Simulation summary

Formula; Symmetry; Method; Distance to the next valence band of its spin [eV]
KAg2ZrF8; P-1; r2SCAN meta-GGA; 0.23